DFT results

When amorphous 83.5In$_2$O$_3$–16.5SnO$_2$ (mol%) is calculated with r2SCAN+rVV10 (remark: a learned potential made the glass), the electronic dielectric constant is 4.55 and the static dielectric constant is 15.9.